Within r²SCAN with HSE06 band edges, V_Au in tetragonal AgAuF4 (space group #140) (remark: further charges may be stable) is found to have a no-phonon line energy for hole trapping by the defect in charge state -1 of 1.42 eV, a dFC (hole capture, initial charge state -1) of 0.15 eV, an emission peak energy for radiative hole capture in charge state -1 of 1.27 eV and an emission FWHM at room temperature for hole capture in charge state -1 of 0.20 eV.

V_Zn in ordoñezite (ZnSb2O6) was studied in r²SCAN with HSE06 band edges (remark: further charges may be stable), where its zero-phonon energy for electron capture at a centre of charge -1 equals 1.52 eV, its relaxation energy E_rel (electron capture, initial charge -1) equals 1.08 eV, its avg. phonon energy (e⁻ capture at q = -1) equals 54 meV, its Huang–Rhys factor (lower bound) for electron capture in the -1 charge state equals 19.9 and its classical nonradiative multiphonon (NMP) barrier for electron capture in charge state -1 equals 0.05 eV.

Within r²SCAN with HSE06 band edges, Se_i in cubic CdZn7Se8 (space group #216) is found to have a zero-phonon energy for electron capture at a centre of charge +1 of 1.81 eV, a relaxation energy E_rel (electron capture, initial charge +1) of 0.30 eV, an avg. phonon energy (e⁻ capture at q = +1) of 23 meV, a Huang–Rhys factor (lower bound) for electron capture in the +1 charge state of 12.7, a classical nonradiative multiphonon (NMP) barrier for electron capture in charge state +1 of 1.94 eV and a PL peak position for radiative electron capture by the +1 charge state of 1.51 eV.

Within r²SCAN with HSE06 band edges, V_Sn in orthorhombic Sr2Sn (space group #62) (remark: further charges may be stable) is found to have a no-phonon line energy for hole trapping by the defect in charge state +1 of 0.31 eV, a dFC (hole capture, initial charge state +1) of 0.19 eV, a mean phonon energy ħω for hole capture at q = +1 of 14 meV, a Huang–Rhys factor (lower bound) for hole capture in the +1 charge state of 13.1 and a ΔEb (classical, nonradiative hole capture, q = +1) of 0.02 eV.

Within r²SCAN with HSE06 band edges, F vacancy in SrYF5 (space group C2/c) (site 8f at 0.24 0.46 0.6) (remark: further charges may be stable) is found to have a no-phonon line energy for hole trapping by the defect in charge state 0 of 7.40 eV, a mean phonon energy ħω for hole capture at q = 0 of 36 meV and an emission peak energy for radiative hole capture in charge state 0 of 5.38 eV.

As_Ge in tetragonal GeS2 (space group #137) was studied in r²SCAN+rVV10 with HSE06 band edges, where its zero-phonon energy for electron capture at a centre of charge +1 equals 1.16 eV, its relaxation energy E_rel (electron capture, initial charge +1) equals 0.59 eV, its avg. phonon energy (e⁻ capture at q = +1) equals 37 meV, its Huang–Rhys factor (lower bound) for electron capture in the +1 charge state equals 15.9, its classical nonradiative multiphonon (NMP) barrier for electron capture in charge state +1 equals 0.14 eV and its PL peak position for radiative electron capture by the +1 charge state equals 0.57 eV.

Within r²SCAN with HSE06 band edges, N_S in tetragonal Sm2Ti2O5S2 (space group #139) (remark: further charges may be stable) is found to have a zero-phonon energy for electron capture at a centre of charge 0 of 1.73 eV, a relaxation energy E_rel (electron capture, initial charge 0) of 0.84 eV, an avg. phonon energy (e⁻ capture at q = 0) of 54 meV, a Huang–Rhys factor (lower bound) for electron capture in the 0 charge state of 15.6 and a PL peak position for radiative electron capture by the 0 charge state of 0.89 eV.

Co_Mg in rhombohedral Ba2MgC6O6N6 (space group #148) was studied in r²SCAN with HSE06 band edges, where its zero-phonon energy for electron capture at a centre of charge +1 equals 4.45 eV, its relaxation energy E_rel (electron capture, initial charge +1) equals 0.76 eV, its avg. phonon energy (e⁻ capture at q = +1) equals 103 meV, its Huang–Rhys factor (lower bound) for electron capture in the +1 charge state equals 7.4, its classical nonradiative multiphonon (NMP) barrier for electron capture in charge state +1 equals 4.48 eV and its PL peak position for radiative electron capture by the +1 charge state equals 3.69 eV.

Within r²SCAN with HSE06 band edges, H_i in orthorhombic AgCu2PS4 (space group #31) is found to have a no-phonon line energy for hole trapping by the defect in charge state 0 of 1.44 eV, a dFC (hole capture, initial charge state 0) of 0.49 eV, a mean phonon energy ħω for hole capture at q = 0 of 23 meV, a Huang–Rhys factor (lower bound) for hole capture in the 0 charge state of 21.5, a ΔEb (classical, nonradiative hole capture, q = 0) of 0.46 eV and an emission peak energy for radiative hole capture in charge state 0 of 0.95 eV.

H_i in orthorhombic KCu2NbSe4 (space group #40) was studied in r²SCAN+rVV10 with HSE06 band edges, where its zero-phonon energy for electron capture at a centre of charge 0 equals 1.20 eV, its relaxation energy E_rel (electron capture, initial charge 0) equals 0.49 eV, its avg. phonon energy (e⁻ capture at q = 0) equals 68 meV, its classical nonradiative multiphonon (NMP) barrier for electron capture in charge state 0 equals 0.25 eV, its PL peak position for radiative electron capture by the 0 charge state equals 0.71 eV and its emission linewidth at room temperature for electron capture by the 0 charge state equals 0.46 eV.

Within r²SCAN+rVV10 with HSE06 band edges, Mn_La in rhombohedral SrLaSbTe (space group #160) (remark: further charges may be stable) is found to have a zero-phonon energy for electron capture at a centre of charge 0 of 0.76 eV, a relaxation energy E_rel (electron capture, initial charge 0) of 0.37 eV, an avg. phonon energy (e⁻ capture at q = 0) of 11 meV, a Huang–Rhys factor (lower bound) for electron capture in the 0 charge state of 32.2, a classical nonradiative multiphonon (NMP) barrier for electron capture in charge state 0 of 0.10 eV and a PL peak position for radiative electron capture by the 0 charge state of 0.39 eV.

Zn_Li in α-Li2O was studied in r²SCAN with HSE06 band edges, where its no-phonon line energy for hole trapping by the defect in charge state 0 equals 5.57 eV, its dFC (hole capture, initial charge state 0) equals 1.48 eV, its mean phonon energy ħω for hole capture at q = 0 equals 71 meV, its Huang–Rhys factor (lower bound) for hole capture in the 0 charge state equals 21.0 and its emission peak energy for radiative hole capture in charge state 0 equals 4.08 eV.

Fe_Sc in triclinic Sc11Nb3O24 (space group #1) (1a site at (0.53, 0.28, 0.18)) was studied in r²SCAN with HSE06 band edges (remark: further charges may be stable), where its zero-phonon energy for electron capture at a centre of charge +1 equals 3.24 eV, its relaxation energy E_rel (electron capture, initial charge +1) equals 1.27 eV, its avg. phonon energy (e⁻ capture at q = +1) equals 70 meV, its Huang–Rhys factor (lower bound) for electron capture in the +1 charge state equals 18.0, its classical nonradiative multiphonon (NMP) barrier for electron capture in charge state +1 equals 0.77 eV and its PL peak position for radiative electron capture by the +1 charge state equals 1.98 eV.

C_O in orthorhombic Sc2Mo3O12 (Wyckoff 8d, x = 0.17, y = 0.36, z = 0.2) was studied in r²SCAN with HSE06 band edges (remark: further charges may be stable), where its zero-phonon energy for electron capture at a centre of charge +3 equals 2.82 eV, its relaxation energy E_rel (electron capture, initial charge +3) equals 1.75 eV, its avg. phonon energy (e⁻ capture at q = +3) equals 32 meV, its Huang–Rhys factor (lower bound) for electron capture in the +3 charge state equals 54.9, its classical nonradiative multiphonon (NMP) barrier for electron capture in charge state +3 equals 0.16 eV and its PL peak position for radiative electron capture by the +3 charge state equals 1.07 eV.

V_O in orthorhombic ZnSe2O5 (space group #60) (Wyckoff 8d, x = 0.2, y = 0.21, z = 0.16) was studied in r²SCAN with HSE06 band edges (remark: further charges may be stable), where its zero-phonon energy for electron capture at a centre of charge +1 equals 2.67 eV, its relaxation energy E_rel (electron capture, initial charge +1) equals 0.76 eV, its avg. phonon energy (e⁻ capture at q = +1) equals 67 meV, its Huang–Rhys factor (lower bound) for electron capture in the +1 charge state equals 11.5, its classical nonradiative multiphonon (NMP) barrier for electron capture in charge state +1 equals 1.19 eV and its PL peak position for radiative electron capture by the +1 charge state equals 1.91 eV.

Within r²SCAN with HSE06 band edges, W_Nb in orthorhombic LiNb3O8 (space group #63) (8f site at (0, 0.13, 0.56)) (remark: further charges may be stable) is found to have a no-phonon line energy for hole trapping by the defect in charge state 0 of 3.49 eV, a dFC (hole capture, initial charge state 0) of 0.66 eV, a mean phonon energy ħω for hole capture at q = 0 of 91 meV, a Huang–Rhys factor (lower bound) for hole capture in the 0 charge state of 7.2, a ΔEb (classical, nonradiative hole capture, q = 0) of 3.06 eV and an emission peak energy for radiative hole capture in charge state 0 of 2.83 eV.

Within DD-RSH-CAM, K_Ba in cubic BaSnO3 (space group #221) (remark: further charges may be stable) is found to have a zero-phonon energy for electron capture at a centre of charge 0 of 2.39 eV, a relaxation energy E_rel (electron capture, initial charge 0) of 1.19 eV, an avg. phonon energy (e⁻ capture at q = 0) of 48 meV, a Huang–Rhys factor (lower bound) for electron capture in the 0 charge state of 24.9, a classical nonradiative multiphonon (NMP) barrier for electron capture in charge state 0 of 0.31 eV and a PL peak position for radiative electron capture by the 0 charge state of 1.21 eV.

V_Te in rhombohedral MoTeO6 (space group #148) was studied in r²SCAN with HSE06 band edges (remark: further charges may be stable), where its no-phonon line energy for hole trapping by the defect in charge state -1 equals 1.52 eV, its dFC (hole capture, initial charge state -1) equals 0.67 eV, its emission peak energy for radiative hole capture in charge state -1 equals 0.85 eV and its emission FWHM at room temperature for hole capture in charge state -1 equals 0.55 eV.

O vacancy in BaNb2O6 (space group C2221) (site 8c at -0.0 0.16 0.61) was studied in r²SCAN with HSE06 band edges (remark: further charges may be stable; The perfect crystal gains by a distortion that a defect or a carrier set off in another calculation, so it is probably unstable at 0 K, and these numbers are for the undistorted form), where its no-phonon line energy for hole trapping by the defect in charge state +1 equals 3.96 eV, its dFC (hole capture, initial charge state +1) equals 1.01 eV, its mean phonon energy ħω for hole capture at q = +1 equals 70 meV, its Huang–Rhys factor (lower bound) for hole capture in the +1 charge state equals 14.4, its ΔEb (classical, nonradiative hole capture, q = +1) equals 2.17 eV and its emission peak energy for radiative hole capture in charge state +1 equals 2.95 eV.

O vacancy in RbTmP4O12 (space group P21/c) (site 4e at 0.16 0.71 0.1) was studied in r²SCAN with HSE06 band edges, where its zero-phonon energy for electron capture at a centre of charge +1 equals 5.51 eV, its relaxation energy E_rel (electron capture, initial charge +1) equals 1.87 eV, its avg. phonon energy (e⁻ capture at q = +1) equals 87 meV, its Huang–Rhys factor (lower bound) for electron capture in the +1 charge state equals 21.4, its classical nonradiative multiphonon (NMP) barrier for electron capture in charge state +1 equals 1.77 eV and its PL peak position for radiative electron capture by the +1 charge state equals 3.64 eV.

B_N in α-Si3N4 (2a site at (0, 0, 0.29)) was studied in DD-RSH-CAM, where its no-phonon line energy for hole trapping by the defect in charge state -1 equals 4.70 eV, its dFC (hole capture, initial charge state -1) equals 1.30 eV, its mean phonon energy ħω for hole capture at q = -1 equals 69 meV, its Huang–Rhys factor (lower bound) for hole capture in the -1 charge state equals 18.8, its ΔEb (classical, nonradiative hole capture, q = -1) equals 2.22 eV and its emission peak energy for radiative hole capture in charge state -1 equals 3.40 eV.

Zr on La's site in La2Cu2O2TeS (space group P4mm) (site 1b at 0.5 0.5 0.27) was studied in r²SCAN with HSE06 band edges (remark: further charges may be stable), where its no-phonon line energy for hole trapping by the defect in charge state 0 equals 1.68 eV, its dFC (hole capture, initial charge state 0) equals 0.37 eV, its mean phonon energy ħω for hole capture at q = 0 equals 51 meV and its emission peak energy for radiative hole capture in charge state 0 equals 1.31 eV.

Within r²SCAN+rVV10 with HSE06 band edges, K_Na in orthorhombic K3Na2SnP3 (space group #64) (Wyckoff 8d, x = 0.24, y = 0, z = 0) is found to have a zero-phonon energy for electron capture at a centre of charge +1 of 1.63 eV, a relaxation energy E_rel (electron capture, initial charge +1) of 0.40 eV, an avg. phonon energy (e⁻ capture at q = +1) of 22 meV, a Huang–Rhys factor (lower bound) for electron capture in the +1 charge state of 18.1, a classical nonradiative multiphonon (NMP) barrier for electron capture in charge state +1 of 0.94 eV and a PL peak position for radiative electron capture by the +1 charge state of 1.23 eV.

Interstitial Ar in HfO2 (space group Pca21) was studied in r²SCAN with HSE06 band edges, where its zero-phonon energy for electron capture at a centre of charge +2 equals 4.62 eV and its relaxation energy E_rel (electron capture, initial charge +2) equals 3.81 eV.